DFT-r2SCAN gives Sn5GeAs4 in No. 156 a volume of the conventional unit cell of 299.5 Å³ and a number of formula units Z of 1.
DFT-r2SCAN gives IrRhZnGa in F-43m a volume of the conventional unit cell of 215.7 Å³, a number of atoms in the cell of 16 and a volume per atom of 13.48 Å³.
MACE-MPA-0 (machine-learned potential) predicts that TaAu3 in Fm-3m has a volume of the conventional unit cell of 281.4 Å³, a number of atoms in the cell of 16 and a volume per atom of 17.59 Å³.
r2SCAN+U gives OsCrSr2O6 in No. 155 a volume of the conventional unit cell (hexagonal axes, Z = 6) of 718.2 Å³.
PET-OMat-S (machine-learned potential) gives Au3CsS2 in No. 164 a volume of the conventional unit cell (6 atoms) of 198.8 Å³.
r2SCAN-L predicts that TiNiAgAl in F-43m has a volume of the conventional unit cell of 232.1 Å³ and a number of formula units Z of 4.
rVV10 gives InSnS3 in P-31m a volume of the conventional unit cell (Z = 2) of 253.8 Å³.
r2SCAN+U predicts that NbTi8AlCa10Si10O50 in No. 2 has a volume of the conventional unit cell (80 atoms) of 920.8 Å³ and a volume per atom of 11.51 Å³.
SCAN predicts that defect zinc blende Si3P4 has a volume of the conventional unit cell of 130.1 Å³ and a number of atoms in the cell of 7.
PET-MAD-S 1.6 (machine-learned potential) gives Li2BaCd2Ge2 in R-3m a volume of the conventional unit cell (hexagonal axes) of 484.9 Å³, a number of atoms in the cell of 21 and a volume per atom of 23.09 Å³.
HSE12 predicts that PdPt3V2 in No. 25 has a volume of the conventional unit cell of 84.58 Å³, a number of formula units Z of 1 and a volume per atom of 14.10 Å³.
MACE-MPA-0 (machine-learned potential) gives Hg8PdV3 in No. 123 a volume of the conventional unit cell (Z = 1) of 238.4 Å³ and a volume per atom of 19.87 Å³.
DFT-PBEsol gives CdC2Se2 in No. 7 a volume of the conventional unit cell (10 atoms) of 169.1 Å³ and a volume per atom of 16.91 Å³.
PET-OMat-S (machine-learned potential) predicts that InTh2 in No. 140 has a volume of the conventional unit cell of 369.5 Å³ and a number of atoms in the cell of 12.
PBE+D3(BJ) gives ordered Sn0.5Ge0.25Si0.25O2 in No. 35 a volume of the conventional unit cell of 254.0 Å³ and a number of atoms in the cell of 24.
DFT-r2SCAN predicts that In2BPAs2 in No. 44 has a volume of the conventional unit cell (12 atoms) of 264.9 Å³.
DFT (LDA) predicts that hcp Mg has a volume of the conventional unit cell of 43.12 Å³ and a number of atoms in the cell of 2.
DFT-PBEsol gives ordered In0.5Ga0.5Se in No. 23 a volume of the conventional unit cell (16 atoms) of 388.6 Å³.
DFT-r2SCAN predicts that Mg3InGa in P21/m has a volume of the conventional unit cell of 211.1 Å³, a number of atoms in the cell of 10 and a volume per atom of 21.11 Å³.
r2SCAN+SOC gives Al2ZnW in No. 139 a volume of the conventional unit cell of 116.7 Å³ and a number of atoms in the cell of 8.
DFT-PBE predicts that zinc blende GaN in No. 216 has a volume of the conventional unit cell of 94.08 Å³ and a number of atoms in the cell of 8.
r2SCAN+U predicts that Mn2DyO5 in No. 55 has a volume of the conventional unit cell of 349.4 Å³, a number of atoms in the cell of 32 and a volume per atom of 10.92 Å³.
DFT-r2SCAN predicts that RhIr3Cr12 in No. 202 has a volume of the conventional unit cell (Z = 4) of 778.9 Å³.
SevenNet-l3i5 (machine-learned potential) predicts that ordered PbS0.2Te0.8 in No. 166 has a volume of the conventional unit cell (hexagonal axes, 30 atoms) of 1009 Å³.
DFT-PBEsol predicts that ordered Hf0.25Zr1.75O in No. 8 has a volume of the conventional unit cell (24 atoms) of 369.1 Å³.
DFT-PBE gives AgAu in No. 166 a volume of the conventional unit cell (hexagonal axes, Z = 6) of 214.2 Å³.
DFT-HSE06 gives SnZn4SSe4 in R3m a volume of the conventional unit cell (hexagonal axes, Z = 3) of 742.5 Å³ and a volume per atom of 24.75 Å³.
DFT-HSE06 predicts that AgYSSe in No. 35 has a volume of the conventional unit cell (16 atoms) of 371.4 Å³.
r2SCAN+SOC gives SnNi in No. 191 a volume of the conventional unit cell of 102.3 Å³ and a number of atoms in the cell of 6.
DFT-PBEsol predicts that AgPSe in Pnma has a volume of the conventional unit cell (12 atoms) of 264.1 Å³ and a volume per atom of 22.01 Å³.
DFT-r2SCAN predicts that Sn3Au2Ba3 in No. 63 has a volume of the conventional unit cell (32 atoms) of 1079 Å³.
DFT-PBEsol gives Li4SiO4 in No. 2 a volume of the conventional unit cell (18 atoms) of 164.8 Å³ and a volume per atom of 9.154 Å³.